Computed values

1. Sr2Pt3Zn4Ga [P-4m2]: r²SCAN cell volume (Z = 1) 196.1 Å³, volume per atom 19.61 Å³
2. Gd2 Mg1 O6 Zr1 [P21/c, monoclinic]: r2SCANh cell volume 248.0 Å³, number of formula units Z 2
3. Co6 Ir1 Pt1 [P-6m2, hexagonal]: GGA-PBEsol unit cell volume (8 atoms) 91.96 Å³, volume per atom 11.49 Å³
4. Bi3 Ni3 Ti2 [Cm, monoclinic]: r2SCAN+rVV10 cell volume V 1255 Å³, number of atoms in the cell 64
5. Cs2SnCd2Te4 [C2/m]: r²SCAN volume of the conventional unit cell (18 atoms) 700.8 Å³
6. Ge3 Si1 Ti2 [P3m1, trigonal]: r²SCAN cell volume 142.3 Å³, number of formula units Z 1
7. ZnO2 [Pa-3]: r2SCANh unit cell volume 114.7 Å³, number of formula units Z 4
8. Ba2 Bi2 Mg2 O1 [I4/mmm, tetragonal]: r2SCAN+rVV10 cell volume V 391.7 Å³, number of formula units Z 2, volume per atom 27.98 Å³
9. TaW3S7Te [P3m1]: r2SCAN+D3(BJ) cell volume (12 atoms) 229.6 Å³, volume per atom 19.13 Å³
10. NbV2Au3 [P4/mmm]: SCAN unit cell volume 93.17 Å³, number of formula units Z 1
11. Br1 Cl1 Li2 [P-4m2, tetragonal]: GGA-PBEsol volume of the unit cell (4 atoms) 88.93 Å³, volume per atom 22.23 Å³
12. O9 Sn1 V3 [Cc, monoclinic]: r2SCAN+U unit cell volume (52 atoms) 840.8 Å³